Computed values

Crystal & Symmetry & Theory & Result \\
\hline
Cs2CuCl3F & Immm & r2SCAN+rVV10 & electron effective mass me* along the a direction 0.53 mₑ; electron effective mass along the c axis 14 mₑ \\
Rb2Tl2SnBr6 & C2/m & r2SCAN+rVV10 & average Bader volume of Rb 28.8 Å3; average Bader volume of Tl 33.6 Å3; average Bader volume of Sn 23.8 Å3; average Bader volume of Br 41.8 Å3 \\
Ta4C3SCl & R3m & r2SCAN & enthalpy of formation -0.89 eV atom⁻¹ \\
Co2V2O7 & P2_1/c & HSE06 & largest unsigned sphere-projected magnetic moment among cobalt sites 2.60 μB \\